| crystal | space group | method | remark | net magnetic moment μ [μB per atom] |
|---|---|---|---|---|
| NiSc7I12 | R-3 | r2SCAN+rVV10 | the magnetic order is undecided | 0.00 |
| AlTe | R-3m | r2SCAN+rVV10 | - | 0.00 |
| Co2NiPt3 intermetallic | Cmmm, #65 | DFT (r2SCAN) | - | 1.04 |
| CeZrF7 (cerium zirconium fluoride) | P21, #4 | r2SCAN+U | - | 0.11 |
| LaUW2B8 | Amm2 | DFT (PBEsol) | - | 0.04 |
| C12H10CuN12 | P-1, #2 | AK13 | - | 0.03 |
| ZrTi2Ni9 intermetallic | R-3m, #166 | DFT (r2SCAN) | - | 0.00 |
| Pb4SeBr6 | Cm, #8 | r2SCAN+rVV10 | - | 0.00 |